First-principles data

Compound	Symmetry	Functional	Result
A15 V3Ge	Pm-3n	r²SCAN	unscreened plasma energy of free electrons 3.52 eV; lowest plasmon 21.21 eV; sunlight absorbed by an opaque piece 38 %; daylight through a 10 nm film 15 %; mean interband ε2 from 800 to 2500 nm 44
hexagonal scandium iron germanide (Sc₆FeGe₂)	P6̄2m, no. 189	r²SCAN	unscreened plasma energy of free electrons 1.54 eV; least unscreened plasma energy over polarisations 1.13 eV; lowest plasmon 14.90 eV; sunlight absorbed by an opaque piece 48 %; daylight through a 10 nm film 31 %; width of hyperbolic range 0.00 eV
tetragonal intermetallic V₇Cr	I4/mmm, no. 139	r²SCAN	unscreened plasma energy of free electrons 6.14 eV; least unscreened plasma energy over polarisations 5.38 eV; lowest plasmon 7.00 eV; sunlight absorbed by an opaque piece 36 %; daylight through a 10 nm film 17 %; width of hyperbolic range 0.00 eV
orthorhombic intermetallic Sr₃In₈Sn₃	Immm, no. 71	r²SCAN	unscreened plasma energy of free electrons 3.67 eV; least unscreened plasma energy over polarisations 3.14 eV; lowest plasmon 11.23 eV; plasmonic quality −ε1/ε2 at 633 nm 0.32; sunlight absorbed by an opaque piece 31 %; daylight through a 10 nm film 16 %
Sc2ZrN3	Immm	r²SCAN	unscreened plasma energy of free electrons 5.62 eV; least unscreened plasma energy over polarisations 5.47 eV; lowest plasmon 2.04 eV; width of clear window above plasmon 0.62 eV; plasmonic quality −ε1/ε2 at 633 nm 1.2; sunlight absorbed by an opaque piece 41 %
tetragonal yttrium zinc telluride (Y₅ZnTe₄)	I4/m, no. 87	r2SCAN+rVV10	unscreened plasma energy of free electrons 2.42 eV; least unscreened plasma energy over polarisations 2.33 eV; lowest plasmon 15.66 eV; sunlight absorbed by an opaque piece 58 %; daylight through a 10 nm film 50 %; width of hyperbolic range 0.00 eV
NbCuGe2	P4/nmm	r²SCAN	unscreened plasma energy of free electrons 1.93 eV; least unscreened plasma energy over polarisations 1.83 eV; lowest plasmon 18.87 eV; sunlight absorbed by an opaque piece 46 %; daylight through a 10 nm film 15 %; width of hyperbolic range 0.00 eV
monoclinic calcium copper germanide (CaCuGe₃)	P2/m, no. 10	r²SCAN	unscreened plasma energy of free electrons 3.93 eV; least unscreened plasma energy over polarisations 2.19 eV; lowest plasmon 15.11 eV; sunlight absorbed by an opaque piece 43 %; daylight through a 10 nm film 23 %; width of hyperbolic range 0.00 eV
hexagonal intermetallic ErGa₂	P6/mmm, no. 191	r²SCAN	unscreened plasma energy of free electrons 5.02 eV; least unscreened plasma energy over polarisations 4.39 eV; lowest plasmon 14.37 eV; sunlight absorbed by an opaque piece 49 %; daylight through a 10 nm film 26 %; width of hyperbolic range 0.00 eV
tetragonal intermetallic Sc₈Rh	I4/mmm, no. 139	r²SCAN	unscreened plasma energy of free electrons 2.30 eV; least unscreened plasma energy over polarisations 2.01 eV; lowest plasmon 12.75 eV; plasmonic quality −ε1/ε2 at 633 nm 0.30; sunlight absorbed by an opaque piece 45 %; daylight through a 10 nm film 39 %
monoclinic intermetallic ScHfAu	C2/m, no. 12	r²SCAN	unscreened plasma energy of free electrons 3.25 eV; least unscreened plasma energy over polarisations 2.21 eV; lowest plasmon 13.39 eV; plasmonic quality −ε1/ε2 at 633 nm 0.08; sunlight absorbed by an opaque piece 43 %; daylight through a 10 nm film 28 %
tetragonal intermetallic CaYMgZn	P4mm, no. 99	r²SCAN	unscreened plasma energy of free electrons 3.90 eV; least unscreened plasma energy over polarisations 3.80 eV; lowest plasmon 11.56 eV; plasmonic quality −ε1/ε2 at 633 nm 0.33; sunlight absorbed by an opaque piece 40 %; daylight through a 10 nm film 35 %
cubic intermetallic RhIr₇	Fm3̄m, no. 225	r²SCAN	unscreened plasma energy of free electrons 10.05 eV; plasmonic quality −ε1/ε2 at 633 nm 0.63; sunlight absorbed by an opaque piece 20 %; daylight through a 10 nm film 9 %; mean interband ε2 from 800 to 2500 nm 49
trigonal ordered Ba₀.₅Sr₀.₅AuGa	P3̄m1, no. 164	r²SCAN	unscreened plasma energy of free electrons 4.81 eV; least unscreened plasma energy over polarisations 3.32 eV; lowest plasmon 3.24 eV; width of clear window above plasmon 0.00 eV; plasmonic quality −ε1/ε2 at 633 nm 0.74; sunlight absorbed by an opaque piece 36 %
monoclinic intermetallic Y₂Zr₃Ir₂	C2/m, no. 12	r²SCAN	unscreened plasma energy of free electrons 3.11 eV; least unscreened plasma energy over polarisations 2.44 eV; lowest plasmon 13.74 eV; plasmonic quality −ε1/ε2 at 633 nm 0.00; sunlight absorbed by an opaque piece 42 %; daylight through a 10 nm film 26 %
orthorhombic barium aluminum silicide (Ba₂AlSi)	Amm2, no. 38	r²SCAN	unscreened plasma energy of free electrons 1.66 eV; least unscreened plasma energy over polarisations 0.74 eV; lowest plasmon 9.87 eV; sunlight absorbed by an opaque piece 58 %; daylight through a 10 nm film 35 %; width of hyperbolic range 0.00 eV
rhombohedral intermetallic Sc₂CuAl₃	R3̄m, no. 166	r²SCAN	unscreened plasma energy of free electrons 4.77 eV; least unscreened plasma energy over polarisations 4.61 eV; lowest plasmon 15.25 eV; plasmonic quality −ε1/ε2 at 633 nm 0.22; sunlight absorbed by an opaque piece 41 %; daylight through a 10 nm film 30 %
ZrRuC	P-62m	r²SCAN	unscreened plasma energy of free electrons 4.18 eV; least unscreened plasma energy over polarisations 1.94 eV; lowest plasmon 12.31 eV; sunlight absorbed by an opaque piece 47 %; daylight through a 10 nm film 17 %; width of hyperbolic range 0.48 eV
tetragonal intermetallic TaW₂Mo₃	P4/mmm, no. 123	r²SCAN	unscreened plasma energy of free electrons 6.97 eV; least unscreened plasma energy over polarisations 6.75 eV; plasmonic quality −ε1/ε2 at 633 nm 0.09; sunlight absorbed by an opaque piece 37 %; daylight through a 10 nm film 19 %; mean interband ε2 from 800 to 2500 nm 29
cubic intermetallic Ti₂MnRu	Fm3̄m, no. 225	r²SCAN	unscreened plasma energy of free electrons 5.16 eV; lowest plasmon 10.37 eV; sunlight absorbed by an opaque piece 42 %; daylight through a 10 nm film 19 %; mean interband ε2 from 800 to 2500 nm 32
orthorhombic intermetallic Ba₂Au₅Zn₅	Pmmm, no. 47	r²SCAN	unscreened plasma energy of free electrons 5.13 eV; least unscreened plasma energy over polarisations 3.83 eV; lowest plasmon 7.48 eV; plasmonic quality −ε1/ε2 at 633 nm 1.2; sunlight absorbed by an opaque piece 26 %; daylight through a 10 nm film 36 %
tetragonal intermetallic MgPd₃Zn₂	P4/mmm, no. 123	r²SCAN	unscreened plasma energy of free electrons 6.76 eV; least unscreened plasma energy over polarisations 6.26 eV; plasmonic quality −ε1/ε2 at 633 nm 0.72; sunlight absorbed by an opaque piece 32 %; daylight through a 10 nm film 38 %; width of hyperbolic range 0.00 eV
cubic intermetallic Nb₆Ir₇Al₁₆	Fm3̄m, no. 225	r²SCAN	unscreened plasma energy of free electrons 3.01 eV; lowest plasmon 20.48 eV; sunlight absorbed by an opaque piece 47 %; daylight through a 10 nm film 18 %; mean interband ε2 from 800 to 2500 nm 27
orthorhombic intermetallic Sr₃Ni₂Ga₃	Cmcm, no. 63	r²SCAN	unscreened plasma energy of free electrons 3.01 eV; least unscreened plasma energy over polarisations 1.58 eV; lowest plasmon 11.59 eV; plasmonic quality −ε1/ε2 at 633 nm 0.40; sunlight absorbed by an opaque piece 39 %; daylight through a 10 nm film 38 %
orthorhombic intermetallic YMg₂Ag	Cmcm, no. 63	r²SCAN	unscreened plasma energy of free electrons 4.07 eV; least unscreened plasma energy over polarisations 3.43 eV; lowest plasmon 10.65 eV; plasmonic quality −ε1/ε2 at 633 nm 0.80; sunlight absorbed by an opaque piece 31 %; daylight through a 10 nm film 27 %
Ti2Pd3In	P-3m1	r²SCAN	unscreened plasma energy of free electrons 2.30 eV; least unscreened plasma energy over polarisations 2.19 eV; lowest plasmon 11.63 eV; sunlight absorbed by an opaque piece 46 %; daylight through a 10 nm film 33 %; width of hyperbolic range 0.00 eV
tetragonal intermetallic Sr₅Ag₄In	P4/mmm, no. 123	r²SCAN	unscreened plasma energy of free electrons 4.54 eV; least unscreened plasma energy over polarisations 3.60 eV; lowest plasmon 7.10 eV; plasmonic quality −ε1/ε2 at 633 nm 0.15; sunlight absorbed by an opaque piece 37 %; daylight through a 10 nm film 43 %
Mn2VAl	Fm-3m	r²SCAN	unscreened plasma energy of free electrons 4.25 eV; lowest plasmon 16.09 eV; sunlight absorbed by an opaque piece 48 %; daylight through a 10 nm film 25 %; mean interband ε2 from 800 to 2500 nm 19
tetragonal intermetallic RhCu₈	I4/mmm, no. 139	r²SCAN	unscreened plasma energy of free electrons 5.90 eV; least unscreened plasma energy over polarisations 5.66 eV; plasmonic quality −ε1/ε2 at 633 nm 0.66; sunlight absorbed by an opaque piece 31 %; daylight through a 10 nm film 26 %; width of hyperbolic range 0.00 eV
tetragonal intermetallic Hf₂AuZn₂	P4/mbm, no. 127	r²SCAN	unscreened plasma energy of free electrons 3.09 eV; least unscreened plasma energy over polarisations 2.33 eV; lowest plasmon 14.59 eV; sunlight absorbed by an opaque piece 47 %; daylight through a 10 nm film 22 %; width of hyperbolic range 0.00 eV
tetragonal barium palladium bismuth phosphide (BaPd₄BiP₂)	P4/mmm, no. 123	r²SCAN	unscreened plasma energy of free electrons 4.45 eV; least unscreened plasma energy over polarisations 1.80 eV; lowest plasmon 11.77 eV; plasmonic quality −ε1/ε2 at 633 nm 0.73; sunlight absorbed by an opaque piece 42 %; daylight through a 10 nm film 42 %
monoclinic intermetallic PdPtBi	C2/m, no. 12	r²SCAN	unscreened plasma energy of free electrons 5.37 eV; least unscreened plasma energy over polarisations 5.08 eV; lowest plasmon 11.88 eV; plasmonic quality −ε1/ε2 at 633 nm 0.49; sunlight absorbed by an opaque piece 34 %; daylight through a 10 nm film 24 %